## ordered CaHf0.5Ti0.5O3 in #14
r2SCAN + spin-orbit coupling results
valence-band spin splitting Δv: 0.00 meV
linear-in-k valence-band spin-splitting parameter: 0.00 eV Å
SOC-induced conduction-band spin splitting: 0.00 meV
spin-splitting coefficient αCB: 0.00 eV Å

## rubidium lead antimonide (RbPbSb) in #186
r2SCAN + spin-orbit coupling results
valence-band spin splitting Δv: 220 meV
SOC-induced conduction-band spin splitting: 390 meV

## barium strontium magnesium telluride (BaSrMgTe3) in #62
r2SCAN + spin-orbit coupling results
valence-band spin splitting Δv: 0.00 meV
linear-in-k valence-band spin-splitting parameter: 0.00 eV Å
SOC-induced conduction-band spin splitting: 0.00 meV
spin-splitting coefficient αCB: 0.00 eV Å

## ordered Mg0.5Hg0.5O in #15
r2SCAN + spin-orbit coupling results
valence-band spin splitting Δv: 0.00 meV
linear-in-k valence-band spin-splitting parameter: 0.00 eV Å
SOC-induced conduction-band spin splitting: 0.00 meV
spin-splitting coefficient αCB: 0.00 eV Å

## Cs4In2S5 in P-1
r2SCAN + spin-orbit coupling results
valence-band spin splitting Δv: 0.00 meV
linear-in-k valence-band spin-splitting parameter: 0.00 eV Å
SOC-induced conduction-band spin splitting: 0.00 meV
spin-splitting coefficient αCB: 0.00 eV Å

## P4S3I2 in P-1
r2SCAN + spin-orbit coupling results
valence-band spin splitting Δv: 0.00 meV
linear-in-k valence-band spin-splitting parameter: 0.00 eV Å
SOC-induced conduction-band spin splitting: 0.00 meV
spin-splitting coefficient αCB: 0.00 eV Å

## thallium zirconium tantalum oxide (TlZrTaO6) in #102
r2SCAN + spin-orbit coupling results
valence-band spin splitting Δv: 0.00 meV
SOC-induced conduction-band spin splitting: 0.00 meV

## strontium phosphide (SrP2) in #14
r2SCAN + spin-orbit coupling results
valence-band spin splitting Δv: 0.00 meV
linear-in-k valence-band spin-splitting parameter: 0.00 eV Å
SOC-induced conduction-band spin splitting: 0.00 meV
spin-splitting coefficient αCB: 0.00 eV Å